DFT results

Compound	Symmetry	Functional	Unit cell volume (10 atoms) [Å³]
tetragonal Al1 W8 Zr1	#83	DFT (PBE)	165.2